First-principles data

compound & system & method & remark & ZPL (h⁺ capture at q = +2) [eV] & reorganization energy for hole capture by the q = +2 defect [eV] & average phonon energy for hole capture in charge state +2 [meV] & classical NMP hole-capture barrier (initial charge state +2) [eV] & emission peak energy for radiative hole capture in charge state +2 [eV] & PL FWHM (300 K, hole capture, initial charge +2) [eV] \\
\hline
hexagonal delafossite ScCuO$_{2}$ & Sc self-interstitial & r2SCAN with HSE06 band edges & further charges may be stable & 1.93 & 0.61 & 54 & 0.72 & 1.32 & 0.48 \\